hexagonal Hf₃As₂S₃ [P6̄2m, no. 189] by PET-OMAD-S (machine-learned potential) -> volume of the unit cell 158.7 Å³, number of atoms in the cell 8
rhombohedral Pb₄CdSTe₄ [R3̄m, no. 166] by PET-OMAD-S (machine-learned potential) -> volume of the unit cell (hexagonal axes, Z = 3) 913.0 Å³
tetragonal CsLa₂I₄Br [I4/mcm, no. 140] by HSE06+D3 -> volume of the unit cell 1149 Å³, number of formula units Z 4
monoclinic LiLu₂RuO₆ [P2₁/c, no. 14] by DFT-PBEsol -> volume of the unit cell 214.6 Å³, number of atoms in the cell 20
CdZn3O4 [Pm] by DFT-PBE -> volume of the unit cell 106.8 Å³, number of atoms in the cell 8
trigonal CSi₃ [P3m1, no. 156] by PET-MAD-S 1.6 (machine-learned potential) -> volume of the unit cell (12 atoms) 175.3 Å³
hexagonal Ga₂AlP₃ [P6₃mc, no. 186] by DFT-PBE -> volume of the unit cell (Z = 2) 250.5 Å³
HoErO2(CN2) [P3m1] by DFT-r2SCAN -> volume of the unit cell (Z = 1) 94.57 Å³
trigonal Cu₃In₂Sb₄ [P3, no. 143] by r²SCAN+rVV10 -> volume of the unit cell 1848 Å³, number of formula units Z 8
orthorhombic GeH₄ [Cmcm, no. 63] by r²SCAN+rVV10 -> volume of the unit cell (Z = 4) 168.7 Å³
orthorhombic AuCuSn₂ [Pmma, no. 51] by DFT-PBE -> volume of the unit cell 173.6 Å³, number of formula units Z 2
orthorhombic CaPdAl₄ [Cmcm, no. 63] by PET-OMat-S (machine-learned potential) -> volume of the unit cell (24 atoms) 456.1 Å³
monoclinic Sc₄V₂₃Ge₂₄Sb [C2, no. 5] by DFT-r2SCAN -> volume of the unit cell (Z = 2) 1588 Å³, volume per atom 15.27 Å³
monoclinic LaPdCuSn₂ [P2₁/m, no. 11] by DFT-r2SCAN -> volume of the unit cell 221.2 Å³, number of atoms in the cell 10
orthorhombic Ba₂CaSn₃O₉ [Amm2, no. 38] by DFT-PBE -> volume of the unit cell (Z = 2) 424.6 Å³
rhombohedral SrNiBr₆ [R3̄m, no. 166] by PET-MAD-S 1.6 (machine-learned potential) -> volume of the unit cell (hexagonal axes, 24 atoms) 712.8 Å³